PBEsol gives Pd5Be4P (space group P4/mmm) a volume of the conventional unit cell (Z = 2) of 249.2 Å³ and a volume per atom of 12.46 Å³.
PBE predicts that NbAgCuAl (space group P4mm, #99) has a unit cell volume of 62.42 Å³ and a number of atoms in the cell of 4.